Computed values

DFT-HSE06 predicts that a Mg_Ta center in β-TaNO (1 in 8) has a total magnetic moment per cell of 1 Bohr magnetons and a maximum atom-resolved spin moment of 0.342 Bohr magnetons.

DFT-r2SCAN gives Ba substituting for Ti in ilmenite NiTiO3 (space group R-3) (1 in 8) (remark: not the ground state) a total magnetic moment per cell of 14 Bohr magnetons and a maximum atom-resolved spin moment of 1.652 Bohr magnetons.

DFT-PBEsol predicts that a Hf_La center (site 1 of 2) in MnLa4OSe6 (space group P63mc) (1 in 8) has a total magnetic moment per cell of 9.003 Bohr magnetons and a maximum atom-resolved spin moment of 4.002 Bohr magnetons.

DD-RSH-CAM gives a Be_Al center (next to 2 As and 2 P) in ordered In0.25Al0.75P0.5As0.5 (space group P-4m2) (1 in 12) (remark: doubtful: the k-mesh, or the interpolation on it, may be too coarse) a total magnetic moment per cell of 1 Bohr magnetons and a maximum atom-resolved spin moment of 0.124 Bohr magnetons.

TPSS predicts that a Va_Mg⁰ center (site 3 of 3) in AlInMg3O6 (space group R3m) (33-atom cell) has a total magnetic moment per cell of 2 Bohr magnetons and a maximum atom-resolved spin moment of 0.417 Bohr magnetons.

vdW-DF-C09 gives In substituting for Ta in wolframite-type ScTaO4 (space group P2/c) (1 in 8) a total magnetic moment per cell of 2 Bohr magnetons and a maximum atom-resolved spin moment of 0.624 Bohr magnetons.

vdW-DF2 gives a Ga_Co center in CoIr9Ru2 (space group P4/mmm) (1 in 4) (remark: doubtful) a total magnetic moment per cell of 0.762 Bohr magnetons and a maximum atom-resolved spin moment of 0.762 Bohr magnetons.

DFT-r2SCAN predicts that a H_i⁰ center in Al3PAs2 (space group I-4m2) (30-atom cell) has a total magnetic moment per cell of 1.002 Bohr magnetons, a maximum atom-resolved spin moment of 0.112 Bohr magnetons and a 50th-percentile optical transition energy of 4.802 eV.

MS1 gives a W_Ni center (site 1 of 2) in Ni4BaO8 (space group R-3m) (25% W) a total magnetic moment per cell of 4 Bohr magnetons and a maximum atom-resolved spin moment of 1.165 Bohr magnetons.

PBEsol+SOC predicts that a Rh_i⁰ center in RhBaO6I (space group P312) (27-atom cell) has a total magnetic moment per cell of 0.989 Bohr magnetons, a maximum atom-resolved spin moment of 0.387 Bohr magnetons and a maximum absolute local orbital moment of 0.017 Bohr magnetons.

N12 predicts that a Cl_S center (site 1 of 3) in AlCrLa3S7 (space group P63) (1 in 14) (remark: doubtful: the moment doesn't fit the electron count, so bands are partly filled on this k-mesh) has a total magnetic moment per cell of 8.067 Bohr magnetons and a maximum atom-resolved spin moment of 3.332 Bohr magnetons.

AM05 predicts that a Nb_Se center in Li4SeO5 (space group C2/c) (1 in 4) (remark: doubtful: the moment doesn't fit the electron count, so bands are partly filled on this k-mesh) has a total magnetic moment per cell of 0.754 Bohr magnetons and a maximum atom-resolved spin moment of 0.087 Bohr magnetons.

r2SCAN+rVV10 gives a Li_i⁰ center in CoCaTeO6 (space group P312) (27-atom cell) a total magnetic moment per cell of 2 Bohr magnetons.

r2SCAN+rVV10 predicts that a Cr_Mn center in LiMnO4 (lithium permanganate) (space group Cmcm) (25% Cr) has a total magnetic moment per cell of 1 Bohr magnetons and a maximum atom-resolved spin moment of 0.490 Bohr magnetons.

DD-RSH-CAM predicts that a Co_W center in 2H-tungsten diselenide (space group P63/mmc) (1 in 8) has a total magnetic moment per cell of 1 Bohr magnetons and a maximum atom-resolved spin moment of 2.452 Bohr magnetons.

DFT-HSE06 gives a Nb_Se center in MgSeO4 (magnesium selenate) (space group I-4) (1 in 8) a total magnetic moment per cell of 1 Bohr magnetons and a maximum atom-resolved spin moment of 0.252 Bohr magnetons.